{"formula": "Ti₂PdN", "sg": "R3m", "xc": "PET-OMAD-S (machine-learned potential)", "cell volume (hexagonal axes, 12 atoms) [Å³]": 148.2, "volume per atom [Å³]": 12.35}
{"formula": "Hf3SnS8", "sg": "P2/m", "xc": "SevenNet-l3i5+D3(BJ) (machine-learned potential)", "cell volume (12 atoms) [Å³]": 261.7}
{"formula": "KCuSe₄", "sg": "P2₁2₁2₁", "xc": "r²SCAN+rVV10", "cell volume (24 atoms) [Å³]": 602.9, "volume per atom [Å³]": 25.12}
{"formula": "MgTe", "sg": "Fm-3m", "xc": "PBEsol", "cell volume (8 atoms) [Å³]": 205.8}
{"formula": "SrGeH6", "sg": "Fm-3m", "xc": "SCAN", "cell volume (32 atoms) [Å³]": 521.4}
{"formula": "B₂Al₂PAs₃", "sg": "Cm", "xc": "PBEsol", "cell volume (16 atoms) [Å³]": 279.5}
{"formula": "NaLiAgF₆", "sg": "P3̄1c", "xc": "r2SCAN", "cell volume [Å³]": 226.1, "number of formula units Z": 2}
{"formula": "PdNi", "sg": "P6̄m2", "xc": "EAM (force field)", "cell volume (Z = 1) [Å³]": 26.54}
{"formula": "beta-PtAl", "xc": "PET-OMat-S (machine-learned potential)", "cell volume (Z = 1) [Å³]": 29.52, "volume per atom [Å³]": 14.76}
{"formula": "ZnBi", "sg": "P6₃/mmc", "xc": "r²SCAN+rVV10", "cell volume [Å³]": 95.88, "number of atoms in the cell": 4}
{"formula": "K3BP2", "sg": "I4/mmm", "xc": "r²SCAN+rVV10", "cell volume (12 atoms) [Å³]": 319.4, "volume per atom [Å³]": 26.62}
{"formula": "PtGeNiSi3", "sg": "Pm", "xc": "SevenNet-0 (machine-learned potential)", "cell volume (Z = 2) [Å³]": 188.4, "volume per atom [Å³]": 15.70}